Crystal; Space group; Theory; Magnitude of the Pd spin magnetic moment with spin-orbit coupling [Bohr magnetons]
triclinic PdHg2KF8; P-1; r2SCAN; 0.62